DFT results

When the (121) surface of ScZr4Os5 (P4/m) is calculated with r2SCAN, the vacuum work function is 4.34 eV.
When Sr2AgO2Br (R-3m) is calculated with r2SCAN+D4, the mean electronic dielectric constant ε_∞ is 3.631, the orientationally averaged refractive index in the long-wavelength limit is 1.906 and the signed birefringence (n_ε − n_ω) is -0.021.
We ran r2SCAN+U on TiV5P6O24 (P1, no. 1) and found that its V_zz(Ti) is -0.83 ×10²¹ V/m², its asymmetry parameter of the electric field gradient at Ti is 0.64, its absolute value of eQV_zz/h at the titanium nucleus is 4.97 MHz and its highest nuclear quadrupole resonance frequency of titanium is 1.02 MHz.
When TiK2OS2 (C2/c, no. 15) is calculated with r2SCAN, the density of states effective mass for electrons is 8.5 m0, the N_C (300 K) is 6.2e+20 cm^-3, the energy separation to the next conduction band is 0.57 eV, the m_h is 0.90 m0, the m_dh* is 1.6 m0 and the VB effective density of states at room temperature is 5e+19 cm^-3.
When InSnVBr6 (P312) is calculated with HSE06, the maximum absolute local magnetic moment on V (atomic-sphere integration) is 2.44 μ_B and the maximum absolute local magnetic moment on Sn (atomic-sphere integration) is 0.17 μ_B.
We ran r2SCAN on the (101) surface of Mn2FeAl3 (C2/m) and found that its surface energy σ is 1.80 J m⁻².
We ran r2SCAN on Lu (P63/mmc, no. 194) and found that its ω_p is 3.61 eV, its root mean square (RMS) electron velocity on the Fermi surface is 4.29 ×10⁵ m/s, its bulk resistivity × electron mean free path is 16.5 ×10⁻¹⁶ Ω m², its ω_p,min is 3.39 eV, its ħω_p (max) is 4.01 eV and its product of bulk resistivity and mean free path (ρ_0λ) along the optimal axis is 13.1 ×10⁻¹⁶ Ω m².
When Fe2TlCsCl8 (C2/m, no. 12) is calculated with r2SCAN+U+rVV10, the absolute value of the spin moment μ_S at the Fe site (SOC included) is 3.90 μ_B.
We ran rMS-RPBEl on the (100) surface plane of GaAuCa (Imm2, no. 44) (9.0 Å thick film) and found that its calculated band-gap energy is 0.00 eV.
When C8H24Cl2N2O (C2/c) is calculated with r2SCAN+rVV10 shifted to the HSE06 gap, the zero-frequency electronic refractive index is 1.59, the high-frequency dielectric constant is 2.53, the index of refraction at 589 nm is 1.60, the optical birefringence (λ → ∞) is 0.027, the optical birefringence at 589 nm is 0.028 and the Abbe number is 61.
When InCuTi4C2 (P-6m2, no. 187) is calculated with r2SCAN, the formation enthalpy is -0.65 eV per atom.
When PtMn2Br8 (C2/m, no. 12) is calculated with r2SCAN+U+rVV10, the absolute value of the spin moment μ_S at the Mn site (SOC included) is 4.38 μ_B.
When Sn2PtSrSi (I4mm, no. 107) is calculated with PET-OMat-S (machine-learned potential), the lowest Γ-point phonon frequency excluding acoustic modes (imaginary reported as negative) is 74.54 cm-1.
We ran r2SCAN+rVV10 on Ti2AlN(0001) on cubic CdS(110) and found that its shortest interfacial contact distance is 2.37 Å and its interface dipole Δ is 0.26 eV.
When Nd3WO6(BO3) (P63) is calculated with r2SCAN (remark: 4f levels left out), the spontaneous polarization P_s is 44.6 μC cm⁻², the upper bound on the polarization switching barrier is 32.7 meV atom⁻¹, the upper limit on the depth of the polar energy well is 32.7 meV atom⁻¹, the upper bound on the theoretical polarization switching field is 19.3 MV/cm and the total-energy difference E(nonpolar reference) − E(polar) is 32.7 meV atom⁻¹.
We ran r2SCAN+U on TiInF4 (C2/c, no. 15) and found that its elastic tensor component C46 is -3.8 GPa.
We ran r2SCAN on NpInBaO6 (P-31c, no. 163) and found that its formation enthalpy is -2.55 eV per atom.
We ran r2SCAN on Pd5Se2 (C2/c, no. 15) and found that its volumetric mass density is 9.96 g/cm3, its decomposition energy ΔE_d (compound minus competing phases) is 38 meV atom⁻¹, its cohesive energy E_c is 3.85 eV per atom and its density of states at the Fermi level is 0.53 per eV per atom.
When Y2Ag3Sn (Fmmm) is calculated with r2SCAN, the volume-normalized absorption cross section of a small nanosphere in water (400–700 nm) is 25 μm²/μm³ and the volume-normalized absorption cross section of a small nanosphere in water (700–1350 nm) is 6.9 μm²/μm³.
When NdGa2(10-12) on SrSe(100) is calculated with r2SCAN+rVV10, the shortest interfacial contact distance is 2.67 Å and the interface dipole Δ is 1.15 eV.
We ran r2SCAN with HSE06 band edges on In on GaP(001) (remark: this method failed a lab check: a barrier's change between two contacts on one III–V crystal; this method failed a lab check: a barrier's change between two nitrides or other such compounds on Si or Ge) and found that its electron barrier height is 1.48 eV and its hole barrier height is 0.755 eV. As measured, In on GaP has a Schottky barrier for holes of 1.04 eV ((110) face, laterally homogeneous, image-force corrected, I/V).
We ran r2SCAN on Nb2LiO4H (R-3m, no. 166) and found that its K_0 is 186 GPa.
When Er3Si5 on Si(001), with segregated Li is calculated with r2SCAN, the interfacial energy σ is 0.76 J m⁻².
When YZr8 (P6/mmm) (on the lattice of ScZr8) is calculated with HSE06, the density of states within about 0.2 eV of the Fermi energy is 0.456 states/eV per atom.